HISS run on ordered Sr0.25Ba0.75Au in P3m1 finished: electronic density of states near the Fermi level (within about 0.2 eV) = 0.466 states/eV per atom
r²SCAN + SOC run on Cu2CdGeSeS3 in Cm, electrons (remark: The undoped crystal's own electrons and holes change the coefficient by 10 μV/K or more up to 10¹⁸ per cm³ at 900 K, and the second set's often at heavier doping and lower temperature too. Those values hang on the gap, and on giving electrons and holes the same relaxation time. r2SCAN usually makes a gap too narrow. HSE06 gives these bands a gap of 1.40 eV) finished: maximum S²σ/τ at 300 K for abs(S) ≥ 100 μV/K = 1.3 ×10¹⁰ W/(m K² s), maximum S²σ/τ at 600 K for abs(S) ≥ 100 μV/K = 3.7 ×10¹⁰ W/(m K² s), maximum S²σ/τ at 900 K for abs(S) ≥ 100 μV/K = 15 ×10¹⁰ W/(m K² s)
r2SCAN run on Rb2TiF6 (rubidium hexafluorotitanate(IV)) in P6_3mc finished: maximum thickness-shear electromechanical coupling coefficient k² = 0.0 %, highest e31,f under substrate clamping = 0.06 C/m2, maximum piezoelectric energy-harvesting figure of merit (FOM) = 0.06 GPa
r2SCAN run on ordered MoGe0.5Si1.5 in Amm2 finished: lowest zone-centre optic mode frequency (negative when imaginary) = 182.2 cm-1